## Ag1 Ni2 Pd1 Sn2 [Cmmm, orthorhombic]
DFT-HSE06 results
formation energy: -0.19 eV/atom

## Cu8 Ni1 P3 [P63, hexagonal]
DFT-r2SCAN results
formation energy: -0.08 eV/atom

## Mg1 Se7 Y4 [Cm, monoclinic]
DFT-PBEsol results
formation energy: -1.79 eV/atom

## Ba1 Ca2 I6 [R-3m, rhombohedral]
DFT-r2SCAN results
remark: doubtful: it includes the strain energy of another functional's geometry
formation energy: -2.05 eV/atom

## Cu1 Ga2 Sn1 Sr1 [Imm2, orthorhombic]
DFT-HSE06 results
remark: doubtful: it includes the strain energy of another functional's geometry
formation energy: -0.39 eV/atom

## Pb2BiTaO6 [Pmm2]
SCAN+rVV10 results
formation energy: -1.82 eV/atom

## Fr2NaScI6 [Fm-3m]
r2SCAN+rVV10 results
formation energy: -1.59 eV/atom

## Ge1 Ni1 Ta1 [P-62m, hexagonal]
DFT-r2SCAN results
formation energy: -0.36 eV/atom

## CoGa2VTe6 [P3m1]
HSE06+D3 results
formation energy: -0.41 eV/atom

## TaNbP2 [Pc]
SOGGA results
formation energy: -1.09 eV/atom

## Br1 Cl1 Cs4 F2 [P2/m, monoclinic]
r2SCAN+rVV10 results
formation energy: -2.51 eV/atom

## Ga2 Mg6 Sr1 [P4/mmm, tetragonal]
DFT-r2SCAN results
formation energy: -0.21 eV/atom

## Cs2Hg3S4 [Ibam]
optB86b-vdW results
formation energy: -0.66 eV/atom

## Ga6 Pd1 Y2 [P-3m1, trigonal]
DFT-r2SCAN results
formation energy: -0.64 eV/atom

## Cs1 F6 I1 [R-3, rhombohedral]
MS1 results
formation energy: -1.93 eV/atom

## Ge2 S1 [Cmcm, orthorhombic]
optB86b-vdW results
formation energy: -0.11 eV/atom

## CaCuPt2O6 [Immm]
r2SCAN+U results
formation energy: -1.31 eV/atom

## Ag1 In1 Ni2 Sb1 [P3m1, trigonal]
mBEEF results
formation energy: -0.18 eV/atom

## Bi3 O11 Pt3 [Pn-3, cubic]
DFT-r2SCAN results
formation energy: -0.99 eV/atom

## Te3 Ti1 [P21/m, monoclinic]
HSE06+D3(BJ) results
formation energy: -0.62 eV/atom

## Hf1 Se6 Zr3 [C2/m, monoclinic]
DFT-r2SCAN results
formation energy: -1.54 eV/atom

## F3 Pb1 [Fm-3m, cubic]
DFT-HSE06 results
formation energy: -2.17 eV/atom

## Zr6FeSb2 [P-62m]
DFT-r2SCAN results
formation energy: -0.55 eV/atom

## Au1 Ga3 La4 [Pmm2, orthorhombic]
DFT-r2SCAN results
formation energy: -0.70 eV/atom

## Ca1 Ir3 La1 Rh1 [R-3m, rhombohedral]
SG4 results
formation energy: -0.52 eV/atom

## C13H13ClN2OS [P-1]
r2SCAN+rVV10 results
formation energy: -0.12 eV/atom

## As2 Co1 Zr2 [P63/mmc, hexagonal]
DFT-PBEsol results
formation energy: -1.02 eV/atom

## Hf2 Ni12 P7 [P-6, hexagonal]
DFT-r2SCAN results
formation energy: -0.74 eV/atom

## Bi2 Ga1 Sn1 [Fm-3m, cubic]
rMS-RPBEl results
formation energy: 0.11 eV/atom

## CsLiHgF6 [P3m1]
DFT-r2SCAN results
formation energy: -1.87 eV/atom

## In3CrS6 [R3]
DFT-r2SCAN results
formation energy: -0.80 eV/atom

## Li1 Rh1 [P-6m2, hexagonal]
r2SCAN+rVV10 results
formation energy: -0.13 eV/atom